HfSiO4 (F-43m) / rev-vdW-DF2 / unit cell volume 552.8 Å³ / number of atoms in the cell 24